{"formula": "LuInGa2N4", "sg": "#82", "xc": "PET-MAD-S 1.6 (machine-learned potential)", "volume [Å^3/atom]": 13.5}
{"formula": "SnPtSe4", "sg": "#74", "xc": "GW (G0W0@r2SCAN)", "theoretical min. direct gap [eV]": 1.083}
{"formula": "CdSnS2", "sg": "C2/m", "case": "+2.4% biaxial strain in the (001) plane", "xc": "r²SCAN", "min. optical phonon freq. at Γ (imag. as negative) [cm⁻¹]": -50.80}
{"formula": "LiMn(AsO4)(CO3)", "sg": "P21", "xc": "r2SCAN+U", "average QTAIM charge of Li [e]": 0.92, "average QTAIM charge of Mn [e]": 2.05, "average QTAIM charge of C [e]": 2.38, "average QTAIM charge of As [e]": 2.88, "average QTAIM charge of O [e]": -1.18}
{"formula": "SrPdSi3", "sg": "I4mm", "xc": "GGA-PBEsol", "bulk modulus B0 [GPa]": 97}
{"formula": "Mg4ZnS5", "sg": "#160", "case": "-1.5% uniaxial strain parallel to [11-20]", "xc": "GGA-PBEsol", "volume [Å^3/atom]": 21.7}
{"formula": "CoNi3", "sg": "#194", "xc": "r²SCAN", "interband contribution to ε2 at 0.5 eV": 51, "interband contribution to ε2 at 0.75 eV": 31, "interband contribution to ε2 at 1 eV": 41, "interband contribution to ε2 at 1.25 eV": 36, "interband contribution to ε2 at 1.5 eV": 38, "interband contribution to ε2 at 2 eV": 26}
{"formula": "Tl3Re2OCl10", "sg": "#139", "xc": "r2SCAN+rVV10", "energy separation to the next valence band of the same spin [eV]": 0.15}
{"formula": "CaAlSiO4(OH)", "sg": "#19", "xc": "r²SCAN", "highest thickness-shear piezoelectric coupling K² [%]": 0.3, "maximum effective transverse piezoelectric stress constant of a clamped thin film [C/m2]": 0.23, "largest energy harvesting figure of merit e31,f²/ε [GPa]": 0.64}
{"formula": "Bi3In3S8", "sg": "#166", "xc": "r2SCAN+rVV10", "electric field gradient (EFG) Vzz at bismuth nuclei [×10²¹ V/m²]": -19.9, "asymmetry parameter of the electric field gradient at Bi": 0.18, "absolute value of eQV_zz/h at the bismuth nucleus [MHz]": 203, "highest ν_NQR(Bi) [MHz]": 33.8}
{"formula": "Ag2VO2(AsO4)", "sg": "#2", "case": "O self-interstitial (O_i), in the growth environment that most promotes this defect", "xc": "r2SCAN with HSE06 band edges", "defect formation energy of the -1 charge state for EF at the valence band edge [eV]": 3.94, "defect formation energy of the -2 charge state for EF at the valence band edge [eV]": 5.77}
{"formula": "SrZnOTe", "sg": "#186", "xc": "r²SCAN", "remark": "signs depend on the cell's orientation", "SHG coefficient d33 [pm/V]": -7.03, "SHG coefficient d31 [pm/V]": -2.16}
{"formula": "CaIrF5", "sg": "#15", "xc": "r²SCAN", "average QTAIM atomic volume of Ca [Å³]": 11.6, "average QTAIM atomic volume of Ir [Å³]": 14.8, "average QTAIM atomic volume of F [Å³]": 15.5}
{"formula": "Sc5Zr4Zn", "sg": "#123", "xc": "r²SCAN", "average QTAIM charge of Sc [e]": 1.12, "average QTAIM charge of Zr [e]": -1.02, "average QTAIM charge of Zn [e]": -1.50}
{"formula": "KNaLi2Te2", "sg": "#99", "xc": "GGA-PBEsol", "directional harmonic mean hole mass ⟨1/mh*⟩⁻¹ [m₀]": 0.536, "Voigt–Reuss–Hill shear modulus [GPa]": 12.06, "modulus of elasticity (Hill average) [GPa]": 30.77, "single-crystal elastic constant C11 [GPa]": 46.46, "single-crystal elastic constant C12 [GPa]": 7.82}
{"formula": "Ti2Ni", "sg": "#227", "case": "substitutional Lu on the Ti site (Lu_Ti) (14-fold site), substituted fraction x = 1/16", "xc": "MACE-MPA-0 (machine-learned potential)", "energy of substitution [eV]": 0.51}
{"formula": "LaNiZnN", "sg": "#129", "xc": "r²SCAN", "shear modulus [GPa]": 48.0, "E [GPa]": 127, "ν": 0.32, "ρ [g cm⁻³]": 7.13, "K [GPa]": 117, "Ranganathan–Ostoja-Starzewski anisotropy index": 0.05}
{"formula": "Ag2PbBr4", "sg": "#12", "case": "+1.5% (010) biaxial strain, out-of-plane dimension fixed", "xc": "HSE", "min. optical phonon freq. at Γ (imag. as negative) [cm⁻¹]": 20.92}
{"formula": "orthorhombic Mn3V2O8", "xc": "r2SCAN+U", "ΔHf [eV per atom]": -2.30}
{"formula": "ScSeBr", "sg": "Pmmn", "xc": "HSE", "theoretical band gap Eg [eV]": 2.37}
{"formula": "Zn2Sn2SbP3(001) surface", "sg": "#5", "case": "outermost layer half a layer of Sb, subsurface Zn, from the bulk band edges", "xc": "HSE", "surface ionization energy [eV]": 4.64}
{"formula": "interfacial O_i in Si0.5Ge0.5/Ge(001)", "case": "1.55·10¹⁴ at./cm²", "xc": "HSE", "remark": "the alloy is an ordered stand-in", "segregation energy from bulk Ge [eV]": -1.80, "E_seg (relative to bulk Si0.5Ge0.5) [eV]": 0.01, "impurity energy in bulk Si0.5Ge0.5 relative to bulk germanium [eV]": -1.80, "shift in band alignment of Si0.5Ge0.5 with respect to germanium [eV]": 0.05}
{"formula": "hexagonal V5Si3(0001) surface", "case": "outermost layer half a layer of V, subsurface V3Si3", "xc": "r²SCAN", "scalar surface stress ½ Tr f (positive if tensile) [N/m]": 2.6}
{"formula": "La2NP", "sg": "P4/nmm", "xc": "optPBE-vdW", "volume [Å^3/atom]": 24.5}